r2SCAN+rVV10 gives Bi(0001) on NiSi2(110) (fluorite structure) a W_sep of 0.80 J/m^2, an effective work of adhesion min(W_sep, 2γ_metal) of 0.62 J/m^2, a θc of 0 deg and an interfacial separation of 2.58 Å.

r2SCAN+rVV10 gives CdP2(100) [Pna2_1]/BiOF(001) [P4/nmm] a W_sep of 0.51 J/m^2, a shortest nearest-neighbour distance across the interface of 2.45 Å and an interface dipole barrier of 0.49 eV.

r2SCAN+rVV10 gives GaF3(01-12) [R-3c]/HfO2(010) [Pbca] a W_sep of 2.08 J/m^2, a shortest nearest-neighbour distance across the interface of 1.89 Å and an interface dipole barrier of 2.44 eV.

r2SCAN+rVV10 gives Fm-3m Pt(100) on C2/m Ta2Te3(20-1) a W_sep of 1.62 J/m^2, a shortest nearest-neighbour distance across the interface of 2.52 Å and a ΔΦ (Pt relative to Ta2Te3) of 0.995 eV.

r2SCAN+rVV10 predicts that InGa3N4(010) [Cm] [wurtzite (11-20)]/Si(100) [Fd-3m] has a W_sep of 2.42 J/m^2, a shortest nearest-neighbour distance across the interface of 1.77 Å and an interface dipole barrier of -0.87 eV.

r2SCAN+rVV10 gives YZn(111) [Pm-3m]/WSe2(0001) [P6_3/mmc] (remark: this method failed a lab check: work of separation) a W_sep of 0.90 J/m^2.

r2SCAN+rVV10 gives Fm-3m MgO(100) on R-3m KPrTe2(10-14) a W_sep of 0.41 J/m^2, a shortest nearest-neighbour distance across the interface of 2.45 Å and an interface dipole barrier of -0.71 eV.

r2SCAN+rVV10 predicts that Sn(110) [I4_1/amd]/FeB(110) [Pnma], lattice match 2 has a W_sep of 1.95 J/m^2, a shortest nearest-neighbour distance across the interface of 2.39 Å and a ΔΦ (Sn relative to FeB) of -0.290 eV.

r2SCAN+rVV10 predicts that I41/amd MoB(001) on Fm-3m TaN(100) has a W_sep of 4.17 J/m^2, a shortest nearest-neighbour distance across the interface of 2.38 Å and a ΔΦ (MoB relative to TaN) of 1.57 eV.

r2SCAN+rVV10 predicts that K2HgO2(110) [I4/mmm]/Sr3P2O8(01-12) [R-3m], lattice match 2 has a W_sep of 0.948 J/m^2, a shortest nearest-neighbour distance across the interface of 2.40 Å and an interface dipole barrier of -0.502 eV.

r2SCAN+rVV10 predicts that BeTe(110) [F-43m]/GaS(0001) [P6_3/mmc] has a W_sep of 0.177 J/m^2, a shortest nearest-neighbour distance across the interface of 3.69 Å and an interface dipole barrier of -0.0296 eV.

r2SCAN+rVV10 predicts that F-43m ZnSe(100) on P4/nmm BiOCl(001) has a W_sep of 0.446 J/m^2, a shortest nearest-neighbour distance across the interface of 2.82 Å and an interface dipole barrier of 0.276 eV.

r2SCAN+rVV10 gives Tl(0001) [P6_3/mmc]/Te2SO7(110) [Pmn2_1] (remark: this method failed a lab check: work of separation) a W_sep of 0.61 J/m^2.

r2SCAN+rVV10 predicts that RbF(100) [Fm-3m]/SrTiO3(100) [Pm-3m] has a W_sep of 1.68 J/m^2, a shortest nearest-neighbour distance across the interface of 2.09 Å and an interface dipole barrier of -2.44 eV.

r2SCAN+rVV10 predicts that Pd3Sn(111) [Pm-3m]/Ba3SiO5(110) [I4/mcm] (remark: this method failed a lab check: work of separation) has a W_sep of 1.09 J/m^2.

r2SCAN+rVV10 predicts that Al(110) [Fm-3m]/V3Ge(110) [Pm-3n] has a W_sep of 4.51 J/m^2, a shortest nearest-neighbour distance across the interface of 2.50 Å and a ΔΦ (Al relative to V3Ge) of 0.138 eV.

r2SCAN+rVV10 predicts that C2/m Ni3Sn4(100) on Fm-3m Cu(111), fit 4 has a W_sep of 2.63 J/m^2, a shortest nearest-neighbour distance across the interface of 2.28 Å and a ΔΦ (Ni3Sn4 relative to Cu) of -0.737 eV.

r2SCAN+rVV10 predicts that Fm-3m YSe(100) on Im-3m Mo(100) has a W_sep of 2.02 J/m^2, a shortest nearest-neighbour distance across the interface of 2.58 Å and a ΔΦ (YSe relative to Mo) of -1.16 eV.

r2SCAN+rVV10 predicts that Pt(001) deposited on wurtzite-type ZnO(10−10) (remark: this method failed a lab check: a work of adhesion's change between two substrates) has a W_sep of 2.04 J/m^2, an effective work of adhesion min(W_sep, 2γ_metal) of 2.04 J/m^2 and a θc of 101 deg.

r2SCAN+rVV10 gives P63/mmc Nb2GaC(0001) on P63/m Ca5P3O12F(0001) (remark: this method failed a lab check: work of separation) a W_sep of 0.791 J/m^2.

r2SCAN+rVV10 predicts that ScAl3(111) [Pm-3m]/CoSi2(111) [Fm-3m] has a W_sep of 2.68 J/m^2, a shortest nearest-neighbour distance across the interface of 2.47 Å and a ΔΦ (ScAl3 relative to CoSi2) of -0.840 eV.

r2SCAN+rVV10 predicts that Cr(110) [Im-3m]/MgCu2(110) [Fd-3m] has a W_sep of 3.74 J/m^2, a shortest nearest-neighbour distance across the interface of 2.35 Å and a ΔΦ (Cr relative to MgCu2) of 0.973 eV.

r2SCAN+rVV10 gives Ti2InN(0001) [P6_3/mmc]/HfSi(110) [Pnma] a W_sep of 3.61 J/m^2, a shortest nearest-neighbour distance across the interface of 2.53 Å and a ΔΦ (Ti2InN relative to HfSi) of 1.09 eV.

r2SCAN+rVV10 gives ErAs(100) [Fm-3m]/SnO2(110) [P4_2/mnm] (remark: this method failed a lab check: work of separation) a W_sep of 1.27 J/m^2.